| compound | symmetry | theory | result |
|---|---|---|---|
| Ti₂PdZn₃ | Cmmm | r²SCAN | energy above hull 65 meV/atom; cohesive energy 3.32 eV/atom; states at Fermi level 0.42 per eV per atom; unenhanced Sommerfeld coefficient 5.94 mJ/(mol K²); density 7.40 g/cm³ |
| Ba2Pd4Ga3Sn | P-4m2 | r²SCAN | energy above hull 61 meV/atom; cohesive energy 3.93 eV/atom; states at Fermi level 0.50 per eV per atom; unenhanced Sommerfeld coefficient 11.8 mJ/(mol K²); density 7.75 g/cm³; formation energy with spin-orbit coupling -0.703 eV/atom |
| La₉YSn₂ | P4/mmm | r²SCAN | energy above hull 35 meV/atom; cohesive energy 4.18 eV/atom; states at Fermi level 1.11 per eV per atom; unenhanced Sommerfeld coefficient 31.3 mJ/(mol K²); density 6.45 g/cm³; formation energy with spin-orbit coupling -0.343 eV/atom |
| Fe₃Ru | Pmmn | r²SCAN | energy above hull 150 meV/atom; cohesive energy 4.92 eV/atom; states at Fermi level 0.96 per eV per atom; unenhanced Sommerfeld coefficient 9.04 mJ/(mol K²); density 8.94 g/cm³ |
| Zr₂Zn₂GaAl | P6̄m2 | r²SCAN | energy above hull 12 meV/atom; cohesive energy 3.99 eV/atom; states at Fermi level 0.35 per eV per atom; unenhanced Sommerfeld coefficient 4.92 mJ/(mol K²); density 6.58 g/cm³ |
| Ca₂ZnSbN | P4/mmm | r²SCAN | energy above hull 49 meV/atom; cohesive energy 3.48 eV/atom; states at Fermi level 0.09 per eV per atom; unenhanced Sommerfeld coefficient 1.00 mJ/(mol K²); density 4.66 g/cm³; formation energy with spin-orbit coupling -0.887 eV/atom |
| C15 YNi₂ | - | r²SCAN | energy above hull 5 meV/atom; cohesive energy 4.84 eV/atom; states at Fermi level 0.39 per eV per atom; unenhanced Sommerfeld coefficient 2.76 mJ/(mol K²); density 7.59 g/cm³ |
| ZrIrSi₂ | Cmcm | r²SCAN | energy above hull 72 meV/atom; cohesive energy 6.39 eV/atom; states at Fermi level 0.56 per eV per atom; unenhanced Sommerfeld coefficient 5.24 mJ/(mol K²); density 8.72 g/cm³; formation energy with spin-orbit coupling -0.844 eV/atom |